Calculated properties

At the PBEsol level, Sn<sub>3</sub>GeSi<sub>8</sub> (P1, #1) shows a cell volume (Z = 1) of 280.3 Å³ and a volume per atom of 23.36 Å³. At the r2SCAN+U level, Ruddlesden-Popper Sr2TiO4 (I4/mmm) shows a unit cell volume of 190.7 Å³, a number of atoms in the cell of 14 and a volume per atom of 13.62 Å³. At the PBE+D3(BJ) level, SnSSe (C2/m, #12) shows a unit-cell volume (Z = 4) of 290.6 Å³. At the r2SCAN level, ZnS (Pmmn) shows a unit cell volume of 255.1 Å³ and a number of atoms in the cell of 12. According to vdW-DF2, hcp Er has a unit cell volume of 64.06 Å³ and a number of atoms in the cell of 2. At the r2SCAN+rVV10 level, Dy3AlC (Pm-3m) shows a volume of the conventional unit cell (5 atoms) of 114.8 Å³. According to r2SCAN, Ti<sub>6</sub>Rh<sub>2</sub>MnCo<sub>3</sub> (I4mm, #107) (remark: doubtful) has a unit cell volume (Z = 2) of 329.4 Å³. According to OFR2, Pt<sub>2</sub>CuAl (P2/m, #10) has a unit cell volume (Z = 1) of 56.12 Å³. At the r2SCAN level, MgAg<sub>3</sub>ZnGa (P2<sub>1</sub>/m, #11) shows a unit cell volume (12 atoms) of 204.0 Å³. According to r2SCAN, Bi<sub>4</sub>O<sub>4</sub>I<sub>3</sub>Br (Pm, #6) has a volume of the unit cell of 306.5 Å³ and a number of formula units Z of 1. At the r2SCAN level, BaPd<sub>3</sub>In<sub>2</sub> (Cmcm, #63) shows a conventional cell volume (Z = 4) of 562.1 Å³ and a volume per atom of 23.42 Å³. According to PBEsol, TiVRh (P2/c, #13) has a volume of the unit cell of 336.4 Å³ and a number of atoms in the cell of 24. According to optB86b-vdW, 2H-BaNiO3 (P63/mmc) has a volume of the unit cell (Z = 2) of 131.1 Å³. At the HSE06 level, CrO2 (Pnma) shows a cell volume V (Z = 4) of 124.9 Å³. At the r2SCAN+rVV10 level, Rb3MgCd2Br9 (P-3m1) shows a unit cell volume (15 atoms) of 473.9 Å³. According to PET-OMat-S (machine-learned potential), LiFeC<sub>2</sub>O<sub>6</sub> (R-3, #148) (remark: not the ground state) has a unit-cell volume (hexagonal axes, Z = 3) of 289.5 Å³. According to r2SCAN, Yb<sub>3</sub>Sn<sub>5</sub> (Cmcm, #63) has a volume of the conventional unit cell of 845.4 Å³, a number of formula units Z of 4 and a volume per atom of 26.42 Å³. At the r2SCAN level, La<sub>3</sub>Pt<sub>4</sub>Zn<sub>4</sub> (Immm, #71) shows a unit cell volume of 449.3 Å³ and a number of atoms in the cell of 22. According to r2SCAN, TiTaB (Fmmm, #69) has a unit cell volume of 314.2 Å³ and a number of atoms in the cell of 24. At the PET-MAD-S 1.6 (machine-learned potential) level, TiCoSi (Pnma, #62) shows a cell volume V of 153.5 Å³, a number of formula units Z of 4 and a volume per atom of 12.79 Å³. According to r2SCAN, Eu(OH)Br2 (P21/m) has a unit cell volume of 219.0 Å³ and a number of formula units Z of 2. According to PBE, Ba2TiNbO6 (P4/mmm) has a unit-cell volume of 136.2 Å³ and a number of formula units Z of 1. According to r2SCAN, Zr<sub>3</sub>Ti<sub>3</sub>Ge<sub>2</sub>P (P-62m, #189) has a cell volume (Z = 1) of 157.8 Å³. At the PET-MAD-S 1.6 (machine-learned potential) level, wurtzite MgSe (P6<sub>3</sub>mc, #186) shows a volume of the conventional unit cell of 105.6 Å³, a number of formula units Z of 2 and a volume per atom of 26.39 Å³. At the SevenNet-0 (machine-learned potential) level, LuNbSe<sub>4</sub> (C2/c, #15) shows a unit-cell volume (Z = 4) of 586.1 Å³. At the r2SCAN level, hexagonal Co2Ge (P63/mmc) shows a conventional cell volume (Z = 2) of 69.00 Å³. According to PBEsol, Bi3Te4 (Cmmm) has a unit-cell volume (14 atoms) of 493.7 Å³ and a volume per atom of 35.26 Å³. At the r2SCAN level, BaIn2 (Imma) shows a unit cell volume (Z = 4) of 391.3 Å³ and a volume per atom of 32.61 Å³. At the LDA level, RbO (Immm) shows a cell volume (8 atoms) of 162.3 Å³. According to SOGGA11, LaAg<sub>2</sub>Al<sub>2</sub> (I4/mmm, #139) has a conventional cell volume (10 atoms) of 224.3 Å³. According to PBEsol, ScTiTaO<sub>6</sub> (P-31c, #163) has a unit-cell volume (18 atoms) of 203.6 Å³. At the PBE level, Rb<sub>2</sub>Pb<sub>2</sub>S<sub>3</sub> (C2/c, #15) shows a unit cell volume (Z = 4) of 1179 Å³.